Calculated properties

* Pd₆SiSb₂(101̄0) surface in P6̄2m, 12.1 Å thick film: DFT-PBEsol work function 4.66 eV
* KCoScCl₆ in C2: r2SCAN+U+rVV10 electron effective mass along b 14 m0, electron m* (∥ a) 24 m0
* vanadium dioxide (VO₂) in C2/m, T = 600 K: r2SCAN+U lattice thermal conductivity along the a axis within a single 100 nm grain 4.8 W/(m K), intragrain lattice thermal conductivity along b for a grain size of 100 nm 8.0 W/(m K), intragrain lattice thermal conductivity along c for a grain size of 100 nm 8.6 W/(m K)
* Nb₂Rh₂GaSb in I4̄2d: HSE06 with spin–orbit coupling intrinsic Seebeck coefficient along the a axis at 600 K -178 μV/K, intrinsic Seebeck coefficient along the a axis at 900 K -184 μV/K, thermoelectric power of the undoped crystal parallel to the c axis at 600 K -537 μV/K, thermoelectric power of the undoped crystal parallel to the c axis at 900 K -390 μV/K